Computed values

Formula; Space group; Case; Theory; Remark; Result
P4_2/mnm MgF2(100) covered by Pm-3m KZnF3(100); -; -; r2SCAN+rVV10; -; "ideal work of separation 0.821 J m⁻²; smallest cross-interface atomic separation 1.88 Å; potential step due to the interface dipole -1.24 eV"
Al4C2SSe; I-4; -; PET-OMat-S (machine-learned potential); -; formation energy -0.52 eV/atom
Zn3Rh2La; P6/mmm, hexagonal; -; DFT (PBEsol); -; DOS near EF (about ±0.4 eV) 0.540 states/eV per atom
CsCuC2; P42/mmc; -; r2SCAN+SOC; -; volume per atom 28.0 A^3/atom
A15 SnV3; -; -; DFT (PBEsol); -; DOS near EF (about ±0.4 eV) 1.378 states/eV per atom
Zn4RhMg; Pmma, orthorhombic; -; DFT (r2SCAN); -; "Im ε_inter at ħω = 0.5 eV 92; Im ε_inter at ħω = 0.75 eV 60; Im ε_inter at ħω = 1 eV 44; Im ε_inter at ħω = 1.25 eV 33; Im ε_inter at ħω = 1.5 eV 23; Im ε_inter at ħω = 2 eV 14"
NbCa2N3; C2/c, monoclinic; -; DFT (r2SCAN); -; "principal EFG component Vzz at the Ca site -2.50 ×10²¹ V/m²; Ca quadrupolar asymmetry parameter ηQ 0.86; Ca NQCC (absolute value) 2.47 MHz; Ca NQR frequency ν_NQR (highest line) 0.486 MHz; principal EFG component Vzz at the Nb site 13.8 ×10²¹ V/m²; Nb quadrupolar asymmetry parameter ηQ 0.08"
V2Ta4C3As3; C2/c, monoclinic; -; DFT (r2SCAN); -; "mean Bader basin volume V_Bader of Ta 12.3 Å^3; mean Bader basin volume V_Bader of V 9.1 Å^3; mean Bader basin volume V_Bader of C 11.8 Å^3; mean Bader basin volume V_Bader of As 19.6 Å^3"
YScNpO6; P-31c; -; DFT (r2SCAN); -; "site-projected magnetic moment of Np 1.01 μB; site-projected magnetic moment of O -0.04 μB"
HgHfSe2; P3m1, trigonal; -; DFT (PBEsol); doubtful: the gap is so narrow that the bands may be inverted; direction-averaged hole mass mh (harmonic mean) 0.246 mₑ
HfLa2SrO6; R3, rhombohedral; at a temperature of 300 K; DFT (r2SCAN); -; "phonon thermal conductivity along the a axis 5.0 W/mK; b-direction phonon thermal conductivity kph 5.0 W/mK; κL along c 3.5 W/mK"
AgBaN; C2/m, monoclinic; -; r2SCAN+rVV10; -; "unscreened plasma frequency 2.88 eV; rms Fermi velocity ⟨v_F²⟩^(1/2) 3.99 ×10⁵ m/s; resistivity–mean free path product (ρλ) 25.8 ×10⁻¹⁶ Ω m²; lowest free-carrier plasma energy 1.91 eV; ωp,max 3.51 eV; ρλ along the most favorable axis 17.7 ×10⁻¹⁶ Ω m²"